Simulation summary

We ran MACE-MPA-0 (machine-learned potential) on MnFeCu2Te4 in P-42m (remark: not the ground state; doubtful: the cell and its end members may not have kept one structure) and found that its energy of mixing ΔE<sub>mix</sub> (reference states: MnCu<sub>3</sub>Te<sub>4</sub> and MnFe<sub>3</sub>Te<sub>4</sub>, both in space group P-43m) is -38.22 meV per atom.